Q: What does GGA-PBEsol give for tetragonal Rb2SeI4 (No. 139)?
A: The compression modulus is 9 GPa.

Task: estimate the r²SCAN result for monoclinic Al2Ca4Si2O11 (No. 5).
Answer: compression modulus 153 GPa

Task: estimate the r²SCAN result for tetragonal In2Ba3O6 (No. 139).
Answer: compression modulus 100 GPa

Task: estimate the r2SCAN+rVV10 result for LiAlSi2O6 (C2/c).
Answer: compression modulus 151 GPa
In experiments on it, the bulk modulus is 144 GPa (spodumene HT-C2/c).

Q: What does r²SCAN give for tetragonal Ni6MnAs (No. 123)?
A: The compression modulus is 191 GPa.

Task: estimate the r²SCAN result for Co4H (Pm-3m).
Answer: compression modulus 207 GPa

Task: estimate the r²SCAN result for tetragonal Be2CoSi (No. 119).
Answer: compression modulus 188 GPa

Q: What does PET-OMAD-S (machine-learned potential) give for orthorhombic Al2InZnSr (No. 44)?
A: The compression modulus is 52 GPa.